Computed values

LDA gives a neutral Cu interstitial defect in SnAl2O4 (space group No. 40) (42-site supercell, all Δμ = 0 relative to the elemental phases) (remark: doubtful: it includes the strain energy of another functional's geometry) a formation energy of 2.9 eV. MS1 gives Al2Ga2N2PAs (space group Amm2) (1 + 1 superlattice) a volume of 16 Å³/atom. r²SCAN predicts that 3C-SiC with an a-Hf0.8Ti0.2O1.45N0.36 overlayer (remark: a learned potential made the glass; this method failed its lab check) has an insulator density of 8.243 g/cm³ and an insulator's optical permittivity of 4.858. r2SCAN+rVV10 predicts that La4SnTe2Se (space group No. 10) has a resistivity times mean free path along worst axis of 28.9 ×10⁻¹⁶ Ω m². r2SCAN+rVV10 gives BaSrSnSe4 (space group No. 40) a formation energy of -1.6 eV/atom. r²SCAN gives KBa3Sr4Ir4Ta4O24 (space group No. 215) a volume of 13 Å³/atom. r²SCAN gives A15 V3Si (uniaxially strained by +1.6% along [111], zero transverse strain) a lowest optical phonon at the zone centre (negative if imaginary) of 108.7 cm⁻¹. r2SCAN with HSE06 band edges predicts that Tl on Pb's site in Pb5O4(SO4) (space group P21/c) (site 4e at 0.38 0.06 0.62, in the growth that favours it most) has a formation energy with Fermi level in mid gap of 0.17 eV. r²SCAN predicts that a vacant As site in GaAs (remark: v_As can rearrange into a lower defect) has a metastable transition level above valence band (+3/+2) of -0.03 eV, a metastable transition level above valence band (+1/0) of 0.68 eV and a metastable transition level above valence band (0/-1) of 0.43 eV. r²SCAN predicts that LiMg2In3 (space group No. 65) has a mean Bader charge (Li) of 0.87 e, a mean Bader charge (Mg) of 1.44 e and a mean Bader charge (In) of -1.25 e. r2SCAN+rVV10 gives the (110) surface of In2AsP (space group I-42d) (ending in In2AsP over In2AsP) an outer atoms move out from slab middle (In) of -0.45 Å, an outer atoms move out from slab middle (As) of 0.28 Å and an outer atoms move out from slab middle (P) of 0.22 Å. r²SCAN gives Ca10V6O25 (space group No. 174) a calculated least direct gap of 2.73 eV. MEAM (force field) predicts that V8Pd (space group No. 139) has a lowest optical phonon at the zone centre (negative if imaginary) of 133.7 cm⁻¹. r2SCAN+rVV10 predicts that As2O2Cl6 (space group No. 14) has a hole mass (along b) of 9.6 m_e, a hole mass (at 3° from c) of 14 m_e and a hole mass (at 3° from the normal to the bc plane) of 18 m_e. r²SCAN predicts that Sr2As6O11 (space group No. 1) has a shear modulus of 19.7 GPa, a Young's modulus of 49.8 GPa, a Poisson ratio of 0.26, a density of 4.42 g/cm³, a hydrostatic bulk modulus of 30.3 GPa and a universal anisotropy index of 1.5. Boltzmann equation in r2SCAN+U predicts that MgFeGe2O6 (space group C2/c) (remark: without scattering by spins) has a ratio of the best direction's lattice thermal conductivity to the worst's at 300 K by the Boltzmann equation in r2SCAN+U of 1.63, a lattice thermal conductivity in r2SCAN+U at 300 K in the worst direction of 8.45 W/(m K) and a mean lattice thermal conductivity at 300 K by the Boltzmann equation in r2SCAN+U of 10.32 W/(m K). HSE predicts that TaNS (space group P213) has a volume of 14 Å³/atom. HSE gives Li2UMoO6 (space group P1) a calculated least direct gap of 1.63 eV. r2SCAN + SOC predicts that Ta2NiRuSn2 (space group No. 122) (remark: The undoped crystal's own electrons and holes change the coefficient by 10 μV/K or more up to 10¹⁹ per cm³ at 600 K and up to 10²⁰ at 900 K, and the second set's often at heavier doping and lower temperature too. Those values, of which some even have their sign reversed, hang on the gap, and on giving electrons and holes the same relaxation time. HSE06 gives these bands a gap of 0.64 eV) has a undoped Seebeck coefficient (a, 300 K) of -65 μV/K, a undoped Seebeck coefficient (a, 600 K) of -90 μV/K, a undoped Seebeck coefficient (a, 900 K) of -114 μV/K, a undoped Seebeck coefficient (c, 300 K) of 295 μV/K, a undoped Seebeck coefficient (c, 600 K) of 123 μV/K and a undoped Seebeck coefficient (c, 900 K) of 21 μV/K. r²SCAN gives SrZnAs2 (space group I4/mmm) an elastic constant (C11) of 130 GPa, an elastic constant (C12) of 22.9 GPa, an elastic constant (C13) of 25.6 GPa, an elastic constant (C33) of 92.7 GPa, an elastic constant (C44) of 34.1 GPa and an elastic constant (C66) of 29.1 GPa. r2SCAN+rVV10 gives PbCu2SiS4 (space group P3221) a net magnetic moment of 0.0 μB/atom. r²SCAN gives K2Pb2O3 (space group No. 199) an electron density of states mass of 2.1 m_e, an effective density of conduction states at 300 K of 7.5e+19 per cm³, a distance to the next conduction band of 0.00 eV, a hole mass of 0.34 m_e, a hole density of states mass of 0.32 m_e and an effective density of valence states at 300 K of 4.6e+18 per cm³. r2SCAN+rVV10 gives LiSrBi (space group No. 62) (at T = 600 K) a cubic forces at classical thermal displacements percent of harmonic of 27, a four phonon percent of heat carrying phonons scattering of 25 and a tunnelling percent of conductivity of 7. r2SCAN+U predicts that NiRuTeO6 (space group No. 163) (remark: has imaginary modes; without LO-TO splitting) has a highest zone-center phonon frequency of 697 cm-1. WC gives Al3P2As (space group No. 119) (remark: doubtful) a mean electron effective mass of 0.31 m_e. r2SCAN+rVV10 with dielectric-dependent hybrid r2SCAN band edges gives F-43m GaSb(110) on F-43m InP(110) a valence offset (film less substrate) of 1.11 eV. r2SCAN+rVV10 gives C2H12FeN10O6 (space group No. 2) an elastic constant (C45) of -8.1 GPa, an elastic constant (C46) of 0.7 GPa and an elastic constant (C56) of 3.3 GPa. HSE gives N on the O site in amorphous ZrSiO4 (mean of the individual site values) (remark: this method failed its lab check; a learned potential made the glass) an effective correlation energy U (charge 0) of 0.20 eV. HSE06 + SOC predicts that Hg2CdTe2Se (space group Cmc21) has a undoped conductivity over relaxation time (c, 300 K) of 0.0072 ×10¹⁸ per Ω m s, a undoped conductivity over relaxation time (c, 600 K) of 0.21 ×10¹⁸ per Ω m s and a undoped conductivity over relaxation time (c, 900 K) of 0.77 ×10¹⁸ per Ω m s. vdW-DF3-opt2 gives a neutral Ge-on-Te antisite (site 1 of 5) in Ge8S3Te5 (space group Pm) (32-atom cell, from the pure elements) (remark: doubtful: it includes the strain energy of another functional's geometry) a formation energy of 1.1 eV. HSE predicts that GdPaTe4 (space group Imm2) has a calculated band gap of 0.0 eV. r²SCAN gives MgIr3 (space group No. 65) an electrons per atom (filled shells, Ir 5d) of 8.1 and a band centre from the Fermi level (filled shells, Ir 5d) of -3.18 eV.